Crystal & Space group & System & Functional & Remark & Result \\
\hline
tetragonal ordered CdTe$_{0.5}$Se$_{0.5}$ & P$\bar{4}$m2 & missing tellurium atom & r2SCAN+rVV10 with HSE06 band edges & further charges may be stable & zero-phonon line energy E$_{ZPL}$ for capture of an electron by the defect with charge +1 0.99 eV; mean phonon energy E$_{ph}$ for capture of an electron by the +1 charge state 10 meV; classical barrier for nonradiative electron capture in the +1 charge state 0.01 eV \\
BiGaTeO6 & P312 & Pb on Bi's site & r2SCAN with HSE06 band edges & - & zero-phonon line energy E$_{ZPL}$ for capture of an electron by the defect with charge 0 2.58 eV; relaxation energy for electron capture in charge state 0 0.66 eV; mean phonon energy E$_{ph}$ for capture of an electron by the 0 charge state 70 meV; lower bound on the HR factor for electron capture at charge 0 9.4; classical barrier for nonradiative electron capture in the 0 charge state 1.41 eV; PL peak position for radiative electron capture by the 0 charge state 1.92 eV \\
B1 MgO & - & missing oxygen atom & DD-RSH-CAM & further charges may be stable & zero-phonon line energy E$_{ZPL}$ for capture of an electron by the defect with charge +2 4.64 eV; relaxation energy for electron capture in charge state +2 1.31 eV; mean phonon energy E$_{ph}$ for capture of an electron by the +2 charge state 70 meV; lower bound on the HR factor for electron capture at charge +2 18.6; classical barrier for nonradiative electron capture in the +2 charge state 2.12 eV; PL peak position for radiative electron capture by the +2 charge state 3.33 eV \\
tetragonal Pb$_{4}$ZrTi$_{3}$O$_{12}$ & I4mm & missing zirconium atom & r2SCAN with HSE06 band edges & further charges may be stable & zero-phonon line energy E$_{ZPL}$ for capture of an electron by the defect with charge 0 2.79 eV; relaxation energy for electron capture in charge state 0 0.77 eV; mean phonon energy E$_{ph}$ for capture of an electron by the 0 charge state 110 meV; classical barrier for nonradiative electron capture in the 0 charge state 1.31 eV; PL peak position for radiative electron capture by the 0 charge state 2.01 eV; FWHM at 300 K of the luminescence from electron capture by a centre of charge 0 0.70 eV \\
monoclinic La$_{2}$Ti$_{2}$O$_{7}$ & P2$_{1}$ & holmium-on-lanthanum substitution, Wyckoff site 2a, x = 0.28, y = 0.1, z = 0.61 & HSE06 & - & zero-phonon line for hole capture in charge state -1 4.07 eV; relaxation energy for hole capture in charge state -1 0.96 eV; ⟨ħω⟩ (h⁺ capture, initial q = -1) 79 meV; lower bound on the electron–phonon coupling strength (Huang–Rhys S) for hole capture at defect charge -1 12.2; classical energy barrier for hole capture by multiphonon emission at charge -1 2.51 eV; luminescence band maximum for radiative capture of a hole by the defect with charge -1 3.11 eV \\
xenotime YPO$_{4}$ & - & oxygen self-interstitial & r2SCAN with HSE06 band edges & - & zero-phonon line energy E$_{ZPL}$ for capture of an electron by the defect with charge 0 4.08 eV; relaxation energy for electron capture in charge state 0 3.68 eV \\
cubic Cd$_{3}$BeTe$_{4}$ & P$\bar{4}$3m & fluorine-on-tellurium substitution & r2SCAN+rVV10 with HSE06 band edges & - & zero-phonon line for hole capture in charge state 0 1.33 eV; relaxation energy for hole capture in charge state 0 1.22 eV; ⟨ħω⟩ (h⁺ capture, initial q = 0) 13 meV; lower bound on the electron–phonon coupling strength (Huang–Rhys S) for hole capture at defect charge 0 90.8; classical energy barrier for hole capture by multiphonon emission at charge 0 0.00 eV \\
tetragonal CdMoTeO$_{6}$ & P$\bar{4}$2$_{1}$m & molybdenum-on-tellurium antisite defect & r2SCAN+rVV10 with HSE06 band edges & further charges may be stable & zero-phonon line for hole capture in charge state +1 2.38 eV; relaxation energy for hole capture in charge state +1 0.82 eV; ⟨ħω⟩ (h⁺ capture, initial q = +1) 82 meV; lower bound on the electron–phonon coupling strength (Huang–Rhys S) for hole capture at defect charge +1 10.0; classical energy barrier for hole capture by multiphonon emission at charge +1 0.74 eV; luminescence band maximum for radiative capture of a hole by the defect with charge +1 1.56 eV \\
monoclinic C$_{12}$H$_{16}$CaK$_{2}$N$_{12}$O$_{16}$ & C2/m & lithium-on-calcium substitution & r2SCAN+rVV10 with HSE06 band edges & further charges may be stable & zero-phonon line energy E$_{ZPL}$ for capture of an electron by the defect with charge 0 3.95 eV; relaxation energy for electron capture in charge state 0 2.09 eV; mean phonon energy E$_{ph}$ for capture of an electron by the 0 charge state 128 meV; classical barrier for nonradiative electron capture in the 0 charge state 0.41 eV; PL peak position for radiative electron capture by the 0 charge state 1.86 eV; FWHM at 300 K of the luminescence from electron capture by a centre of charge 0 1.23 eV \\
tetragonal AgCu$_{2}$NbSe$_{4}$ & P$\bar{4}$2m & strontium-on-silver substitution & r2SCAN+rVV10 with HSE06 band edges & - & zero-phonon line for hole capture in charge state 0 1.60 eV; relaxation energy for hole capture in charge state 0 0.11 eV; ⟨ħω⟩ (h⁺ capture, initial q = 0) 22 meV; lower bound on the electron–phonon coupling strength (Huang–Rhys S) for hole capture at defect charge 0 5.1; classical energy barrier for hole capture by multiphonon emission at charge 0 4.88 eV; luminescence band maximum for radiative capture of a hole by the defect with charge 0 1.48 eV \\
wurtzite GaN & P63mc & C on N's site & r2SCAN with HSE06 band edges & - & zero-phonon line energy E$_{ZPL}$ for capture of an electron by the defect with charge 0 2.23 eV; relaxation energy for electron capture in charge state 0 0.35 eV; mean phonon energy E$_{ph}$ for capture of an electron by the 0 charge state 64 meV; lower bound on the HR factor for electron capture at charge 0 5.4; classical barrier for nonradiative electron capture in the 0 charge state 2.56 eV; PL peak position for radiative electron capture by the 0 charge state 1.88 eV \\
tetragonal Ba$_{2}$MgSi$_{2}$O$_{7}$ & P$\bar{4}$2$_{1}$m & missing barium atom & r2SCAN with HSE06 band edges & further charges may be stable & zero-phonon line energy E$_{ZPL}$ for capture of an electron by the defect with charge -1 3.86 eV; relaxation energy for electron capture in charge state -1 1.29 eV; mean phonon energy E$_{ph}$ for capture of an electron by the -1 charge state 77 meV; lower bound on the HR factor for electron capture at charge -1 16.8; classical barrier for nonradiative electron capture in the -1 charge state 1.28 eV; PL peak position for radiative electron capture by the -1 charge state 2.57 eV \\
bulk Janus 3R-MoSeS & - & fluorine-on-sulfur substitution & r2SCAN+rVV10 with HSE06 band edges & - & zero-phonon line for hole capture in charge state 0 0.76 eV; relaxation energy for hole capture in charge state 0 0.35 eV; ⟨ħω⟩ (h⁺ capture, initial q = 0) 22 meV; lower bound on the electron–phonon coupling strength (Huang–Rhys S) for hole capture at defect charge 0 16.0; classical energy barrier for hole capture by multiphonon emission at charge 0 0.12 eV; luminescence band maximum for radiative capture of a hole by the defect with charge 0 0.42 eV \\
monoclinic AgSO$_{3}$F & P2$_{1}$ & cadmium-on-silver substitution, Wyckoff site 2a, x = 0.21, y = 0.53, z = 0.22 & r2SCAN with HSE06 band edges & - & zero-phonon line for hole capture in charge state -1 3.23 eV; relaxation energy for hole capture in charge state -1 1.06 eV; ⟨ħω⟩ (h⁺ capture, initial q = -1) 45 meV; luminescence band maximum for radiative capture of a hole by the defect with charge -1 2.18 eV; emission FWHM at 300 K for hole capture in charge state -1 0.61 eV \\
tetragonal Ag$_{2}$InGaS$_{4}$ & I$\bar{4}$ & missing sulfur atom & r2SCAN with HSE06 band edges & - & zero-phonon line for hole capture in charge state -1 1.58 eV; relaxation energy for hole capture in charge state -1 0.18 eV; luminescence band maximum for radiative capture of a hole by the defect with charge -1 1.39 eV; emission FWHM at 300 K for hole capture in charge state -1 0.25 eV \\
monoclinic ordered Sc$_{0.125}$Ga$_{0.875}$N & Cm & gallium-on-nitrogen antisite defect, Wyckoff site 2a, x = 0.69, y = 0, z = 0.0 & r2SCAN with HSE06 band edges & further charges may be stable & zero-phonon line energy E$_{ZPL}$ for capture of an electron by the defect with charge +4 1.74 eV \\
trigonal BaCu$_{2}$GeSe$_{4}$ & P3$_{1}$21 & chromium-on-copper substitution & r2SCAN+rVV10 with HSE06 band edges & - & zero-phonon line energy E$_{ZPL}$ for capture of an electron by the defect with charge +1 0.99 eV; relaxation energy for electron capture in charge state +1 0.15 eV; mean phonon energy E$_{ph}$ for capture of an electron by the +1 charge state 22 meV; lower bound on the HR factor for electron capture at charge +1 6.6; classical barrier for nonradiative electron capture in the +1 charge state 1.20 eV; PL peak position for radiative electron capture by the +1 charge state 0.84 eV \\
monoclinic GaAl$_{2}$As$_{3}$ & Cc & missing arsenic atom, Wyckoff site 4a, x = 0.37, y = 0.42, z = 0.12 & r2SCAN with HSE06 band edges & further charges may be stable & zero-phonon line for hole capture in charge state -1 1.04 eV; relaxation energy for hole capture in charge state -1 0.48 eV; ⟨ħω⟩ (h⁺ capture, initial q = -1) 15 meV; lower bound on the electron–phonon coupling strength (Huang–Rhys S) for hole capture at defect charge -1 31.1; classical energy barrier for hole capture by multiphonon emission at charge -1 0.17 eV; luminescence band maximum for radiative capture of a hole by the defect with charge -1 0.56 eV \\
orthorhombic Sr$_{2}$SnS$_{4}$ & Ama2 & tin-on-sulfur antisite defect, direct coordinates 0.05 0.27 0.16, Wyckoff symbol 8c & r2SCAN+rVV10 with HSE06 band edges & - & zero-phonon line for hole capture in charge state 0 2.02 eV; relaxation energy for hole capture in charge state 0 0.66 eV; ⟨ħω⟩ (h⁺ capture, initial q = 0) 22 meV; classical energy barrier for hole capture by multiphonon emission at charge 0 0.71 eV; luminescence band maximum for radiative capture of a hole by the defect with charge 0 1.37 eV; emission FWHM at 300 K for hole capture in charge state 0 0.45 eV \\
BiB2O4F & P32 & S on F's site & r2SCAN with HSE06 band edges & - & zero-phonon line energy E$_{ZPL}$ for capture of an electron by the defect with charge 0 3.58 eV; relaxation energy for electron capture in charge state 0 0.95 eV; mean phonon energy E$_{ph}$ for capture of an electron by the 0 charge state 64 meV; lower bound on the HR factor for electron capture at charge 0 15.0; classical barrier for nonradiative electron capture in the 0 charge state 1.82 eV; PL peak position for radiative electron capture by the 0 charge state 2.63 eV \\
triclinic Rb$_{4}$Th$_{2}$(P$_{2}$Se$_{6}$)$_{3}$ & P$\bar{1}$ & iodine-on-selenium substitution, Wyckoff site 2i, x = 0.27, y = 0.03, z = 0.98 & r2SCAN+rVV10 with HSE06 band edges & further charges may be stable & zero-phonon line for hole capture in charge state -1 1.22 eV; relaxation energy for hole capture in charge state -1 0.53 eV; ⟨ħω⟩ (h⁺ capture, initial q = -1) 15 meV; lower bound on the electron–phonon coupling strength (Huang–Rhys S) for hole capture at defect charge -1 36.0; classical energy barrier for hole capture by multiphonon emission at charge -1 0.23 eV; luminescence band maximum for radiative capture of a hole by the defect with charge -1 0.70 eV \\
3C-SiC & - & potassium-on-silicon substitution & r2SCAN with HSE06 band edges & - & zero-phonon line for hole capture in charge state 0 1.53 eV \\
α-Sr$_{3}$(PO$_{4}$)$_{2}$ & R$\bar{3}$m & missing strontium atom, direct coordinates 0 0 0.21, Wyckoff symbol 6c & r2SCAN with HSE06 band edges & further charges may be stable & zero-phonon line energy E$_{ZPL}$ for capture of an electron by the defect with charge -1 5.76 eV; relaxation energy for electron capture in charge state -1 1.76 eV; mean phonon energy E$_{ph}$ for capture of an electron by the -1 charge state 74 meV; classical barrier for nonradiative electron capture in the -1 charge state 2.28 eV; PL peak position for radiative electron capture by the -1 charge state 4.00 eV; FWHM at 300 K of the luminescence from electron capture by a centre of charge -1 0.90 eV \\
MgZnO2 & P3m1 & O vacancy, site 1a at 0 0 0.61 & r2SCAN with HSE06 band edges & further charges may be stable & zero-phonon line for hole capture in charge state 0 1.87 eV; relaxation energy for hole capture in charge state 0 1.08 eV; ⟨ħω⟩ (h⁺ capture, initial q = 0) 33 meV; lower bound on the electron–phonon coupling strength (Huang–Rhys S) for hole capture at defect charge 0 32.9; classical energy barrier for hole capture by multiphonon emission at charge 0 0.15 eV; luminescence band maximum for radiative capture of a hole by the defect with charge 0 0.80 eV \\